Computed values

| Crystal | Symmetry | Method | Remark | net magnetic moment per f.u. [μB] |
|---|---|---|---|---|
| monoclinic Fe3TiO6 | Cm | r²SCAN+U | - | 4.0 |
| orthorhombic BaAl3 | Cmcm | r2SCAN meta-GGA | - | 0.00 |
| monoclinic MnFeP2S6 | C2 | optB88-vdW | another spin order may be lower | 8.04 |
| MgCdBe2Te4 | I-4 | r2SCAN meta-GGA | - | 0.00 |
| BaCaGe | Pnma | r²SCAN+rVV10 | - | 0.00 |
| cubic Sr2AlNbO6 (strontium aluminum niobate) | Fm-3m | r2SCAN meta-GGA | - | 0.00 |
| hexagonal Sc3Co2RuSn3 | P-62m | r2SCAN meta-GGA | - | 0.00 |
| orthorhombic La2Cu2Tl | Cmmm | r2SCAN meta-GGA | - | 0.00 |
| CaHgGe | P63mc | r2SCAN meta-GGA | - | 0.00 |
| rhombohedral ZrTiMn3Ni | R3m | r2SCAN meta-GGA | - | 7.11 |
| orthorhombic Fe6Co5Ni | Cmmm | DFT-LDA | another spin order may be lower | 25.31 |
| cubic zinc indium sulfide | - | r2SCAN meta-GGA | - | 0.00 |